Computed values

At the HSE06 hybrid DFT level, DyHO in Pnma (remark: 4f levels left out) shows a theoretical band gap of 4.01 eV.